Computed values

formula & symmetry & case & theory & remark & result \\
\hline
Ag₂BeGeO₄ & I4̄, No. 82 & - & r2SCAN & signs depend on the cell's orientation & piezoelectric strain tensor component d14 9.9 pC/N; piezoelectric strain tensor component d15 3.4 pC/N; piezoelectric strain tensor component d31 4.0 pC/N; piezoelectric strain tensor component d36 1.6 pC/N \\
Cs₂MgNiBr₆ & R3̄m, No. 166 & - & r²SCAN+U+rVV10 & - & magnetization M 0.0 μ_B/atom \\
βII-lithium orthovanadate & - & - & r2SCAN & - & energy above the hull (EAH) 0.0 meV/atom; cohesive energy per atom 5.15 eV/atom; crystal density 2.69 g/cc \\
Cd₄Te₃Se & R3m, No. 160 & - & GW (G0W0 from r²SCAN) & - & theoretical minimum direct band gap 1.39 eV; QP weight at the VBM 0.77; renormalisation factor Z at the conduction-band minimum 0.80; theoretical electronic band gap E_g with SOC included 1.13 eV; theoretical direct band gap with SOC 1.13 eV \\
Ta₂Mo₃ & R3̄m, No. 166 & - & r2SCAN & - & electronic density of states N(E_F) with SO coupling 0.42 per eV per atom \\
Y₃Rh₂Si₃ & Cmcm, No. 63 & - & r2SCAN & - & occupation n_4d per Y atom 2.1; yttrium 4d band centre (filled states only, Fermi level at zero) -2.48 eV; occupation n_4d per Rh atom 8.4; rhodium 4d band centre (filled states only, Fermi level at zero) -2.97 eV; occupation n_3p per Si atom 2.9; silicon 3p band centre (filled states only, Fermi level at zero) -3.00 eV \\
FrLiHgTeSe & C222₁, No. 20 & - & r2SCAN & - & formation energy -1.0 eV/atom \\
Ba2MgNiIn6 & R-3m & - & r2SCAN & - & quadrupole asymmetry parameter for nickel 0.00; abs(C_Q) for Ni 4.35 MHz; highest Ni NQR frequency 2.18 MHz; main component V_zz of the EFG tensor at In -11.0 ×10²¹ V/m²; quadrupole asymmetry parameter for indium 0.35; abs(C_Q) for In 205 MHz \\
K2HfF6 & Fm-3m & - & HSE06 & - & theoretical energy gap 9.3 eV \\
monoclinic hafnium oxide & - & defect pair of an Al dopant on a Hf site and a Ta dopant on a Hf site (Al_Hf–Ta_Hf) & HSE06 & the host may rearrange around Al_Hf–Ta_Hf(+2); the host may rearrange around Al_Hf(+1) & pairing energy (energy released on pairing) for Al_Hf⁺ + Ta_Hf⁺ -> (Al_Hf-Ta_Hf)²⁺ -0.07 eV \\
Zr₂Al₃ & Fdd2, No. 43 & - & r2SCAN & - & Zr 4d PDOS at E_F (states/eV/Zr atom) 0.91; Al 3p PDOS at E_F (states/eV/Al atom) 0.16 \\
CdSe2O5 & C2/c & holes & HSE06+SOC & - & highest power factor normalised by the relaxation time at 300 K 16 ×10¹⁰ W/(m K² s); highest power factor normalised by the relaxation time at 600 K 27 ×10¹⁰ W/(m K² s); highest power factor normalised by the relaxation time at 900 K 32 ×10¹⁰ W/(m K² s) \\
HfSe2 & R-3m & - & r²SCAN+rVV10 & - & vibrational free energy F_vib at T = 50 K 25 meV/atom; vibrational free energy F_vib at T = 100 K 20 meV/atom; vibrational free energy F_vib at T = 200 K -3 meV/atom; vibrational free energy F_vib at T = 298 K -38 meV/atom; vibrational free energy F_vib at T = 600 K -187 meV/atom; vibrational free energy F_vib at T = 1000 K -444 meV/atom \\
NiRhPdGa & F4̄3m, No. 216 & biaxial ε_∥ = -1%, (001) plane & PBEsol+DMFT & - & highest long-lived on-site d-electron moment in the paramagnetic (PM) phase 0.713 Bohr magnetons; max. instantaneous d moment 1.164 Bohr magnetons \\
BeRu₃Ti₄ & Im3̄m, No. 229 & - & PET-OMAD-S (machine-learned potential) & - & formation energy -0.5 eV/atom \\
melt-quenched amorphous Al₂HfO₅ & - & Ce dopant on a Hf site (Ce_Hf) & HSE06 & this method missed its lab check; a learned potential made the glass & std. dev. over sites, vertical level vs. VBM, +1 → 0 0.13 eV; std. dev. over sites, vertical level vs. VBM, 0 → -1 0.45 eV; std. dev. over sites, vertical level vs. VBM, -1 → 0 0.47 eV \\
Pb₂Mn₂CrO₉ & P1̄, No. 2 & - & r²SCAN+U & - & energy above the hull (EAH) 0.0 meV/atom; crystal density 6.51 g/cc; spin-orbit-corrected formation energy per atom -1.682 eV/atom \\
Rb₂PbPuBr₈ & P2/m, No. 10 & - & r²SCAN+U & - & energy above the hull (EAH) 81 meV/atom; crystal density 4.22 g/cc \\
CuGaTe2 & R3m & at 300 K & r²SCAN+rVV10 & - & frequency ω at which the normalized cumulative κ_L of 100 nm grains reaches 50% 50 cm^-1; frequency ω at which the normalized cumulative κ_L of 100 nm grains reaches 90% 92 cm^-1 \\
RbSnAs & P3m1, No. 156 & - & r²SCAN+rVV10 & - & formation energy -0.5 eV/atom \\
γ-aluminum oxyhydroxide & Cmc2₁, No. 36 & - & r²SCAN+rVV10 and r²SCAN & - & strongest infrared line wavenumber 3302 cm^-1; band strength A of the most intense IR absorption 1202 km/mol; infrared intensity sum 4450 km/mol; highest polar longitudinal optical phonon frequency 3410 cm^-1 \\
Ba₂NiAl & R3m, No. 160 & - & MACE-MPA-0 (machine-learned potential) & - & lowest zone-center optical phonon frequency (negative if imaginary) 48.83 cm^-1 \\
zincblende magnesium selenide & - & - & PBEsol, with HSE06's band energies & - & relative contribution of acoustic modes to the resistivity of holes, to the nearest 5% 25 %; hole transport relaxation time τ_h 13 fs; hole mobility μ_h along the most favorable axis, calculated with full matrix elements 17 cm² V⁻¹ s⁻¹; magnitude of the Seebeck coefficient at a hole concentration of 10¹⁸ cm⁻³ in that model 540 μV K⁻¹; m*_DOS,h (HSE06 bands) 2.11 mₑ; weighted mobility of holes 52 cm² V⁻¹ s⁻¹ \\
RaAc2ZnS5 & I4/mcm & - & r²SCAN+rVV10 & - & energy above the hull (EAH) 0.0 meV/atom; cohesive energy per atom 5.14 eV/atom; crystal density 6.44 g/cc; spin-orbit-corrected formation energy per atom -2.202 eV/atom \\
K₃NaH₄ & Cmmm, No. 65 & - & HSE06 & - & theoretical minimum direct band gap 4.19 eV; theoretical electronic band gap E_g with SOC included 4.06 eV \\
Sr₂Ta₁₅O₃₂ & R3̄, No. 148 & - & r2SCAN & - & volume per atom 13 Å3/atom \\
Bi₂CuSbO₆ & P2₁/c, No. 14 & N dopant on an O site (N_O), 4e Wyckoff site, (x, y, z) = (0.36, 0.05, 0.23) & HSE06 & further charges may be stable & charge-state transition level (0/-) referenced to the VBM 0.56 eV; charge-state transition level (0/-) under the CBM 2.32 eV \\
BaZn₂Sn₂ & I4/mmm, No. 139 & - & r2SCAN & metallic, and in good metals electrons carry most of the heat & B/G ratio 1.88; longitudinal wave velocity 3.61 km s⁻¹; S-wave velocity V_S 2.01 km s⁻¹; Debye-averaged speed of sound 2.24 km s⁻¹; Debye temperature T_D 226 K; glass limit of κ_lat 0.49 W/(m·K) \\
Ba₃Nb₂O₇ & I4/mmm, No. 139 & - & r2SCAN & - & unscreened free-electron (Drude) plasma energy 3.30 eV; minimum principal-axis bare plasma energy ħω_p,min 0.95 eV; lowest plasmon frequency 1.96 eV; width of the transparency window above the plasmon 2.36 eV; total solar absorptance of an opaque surface 52 %; luminous transmittance of a 10 nm thick film 97 % \\
YRuIrGa₂ & I4̄m2, No. 119 & - & r2SCAN & - & mean Bader atomic volume of yttrium 15.5 Å³; mean Bader atomic volume of ruthenium 20.3 Å³; mean Bader atomic volume of iridium 23.2 Å³; mean Bader atomic volume of gallium 15.1 Å³ \\
CsGdBeS₃ & Cmcm, No. 63 & - & r²SCAN+rVV10 & - & magnetization M 0.0 μ_B/atom \\
Cs3Ta(O2)4 & I-42m & holes & r²SCAN+SOC & The holes are so heavy that they may hop rather than move in bands, which the calculation assumes & thermoelectric power at 900 K and a carrier density of 1e+18 cm⁻³ 855 μV K⁻¹; thermoelectric power at 900 K and a carrier density of 1e+19 cm⁻³ 657 μV K⁻¹; thermoelectric power at 900 K and a carrier density of 1e+20 cm⁻³ 458 μV K⁻¹; thermoelectric power at 900 K and a carrier density of 1e+21 cm⁻³ 260 μV K⁻¹ \\